PET-OMat-S (machine-learned potential) predicts that Ga4Sb3As (space group P-43m) has a unit cell volume of 227.3 Å³, a number of formula units Z of 1 and a volume per atom of 28.41 Å³.
r2SCAN+U gives NiO2 (space group R-3m) a unit cell volume (hexagonal axes, Z = 3) of 92.43 Å³.
r²SCAN gives NH4Cu2F5 (space group Cc) a cell volume V (Z = 4) of 469.4 Å³.
PET-OMat-S (machine-learned potential) gives tetragonal TiCr5Ga2 (space group P-4m2, #115) a unit cell volume (8 atoms) of 101.9 Å³ and a volume per atom of 12.74 Å³.
MACE-MPA-0 (machine-learned potential) gives orthorhombic TiTa2NbO8 (space group Immm, #71) a unit cell volume (24 atoms) of 282.5 Å³.
r2SCAN+rVV10 predicts that monoclinic FeTiAsSe2 (space group C2/m, #12) has a cell volume V (Z = 4) of 374.4 Å³.
r²SCAN gives rhombohedral SrCa2Sc4O9 (space group R32, #155) a cell volume V (hexagonal axes) of 630.2 Å³ and a number of formula units Z of 3.
r²SCAN predicts that monoclinic Tb2W2C3 (space group C2/m, #12) has a volume of the conventional unit cell (14 atoms) of 208.2 Å³.